First-principles data

DFT (PBEsol) gives triclinic PuCs₂Br₃Cl₃ [P1] an average Br nearest-neighbor distance of 2.733 Å.